First-principles data

[r2SCAN+rVV10] Ba3P4 (space group Fdd2, no. 43), for T = 300 K: lattice contribution to the thermal conductivity parallel to a = 1.6 W/mK, κL,b = 1.3 W/mK, lattice thermal conductivity along the c axis = 1.7 W/mK
[r2SCAN+rVV10] Cs3As2Cl9 (space group P-3m1), at 300 K: phononic part of the thermal conductivity = 0.52 W/mK, lattice thermal conductivity without isotope scattering = 0.52 W/mK, lattice thermal conductivity κL for 100 nm grains = 0.47 W/mK, thermal diffusivity due to phonons = 0.38 mm²/s, volumetric heat capacity at constant volume = 1.35 MJ/(m³ K), heat-capacity-weighted anharmonic linewidth (% of frequency) = 6.6
[r²SCAN] Na2MnCr2Se6 (space group C2/m, no. 12), for T = 300 K: lattice contribution to the thermal conductivity parallel to a = 4.9 W/mK, κL,b = 4.0 W/mK, lattice thermal conductivity along the c axis = 1.3 W/mK
[r²SCAN] TbAsO4 (space group I4_1/amd, no. 141), for T = 300 K: lattice contribution to the thermal conductivity parallel to a = 10 W/mK, κL,b = 10 W/mK, lattice thermal conductivity along the c axis = 13 W/mK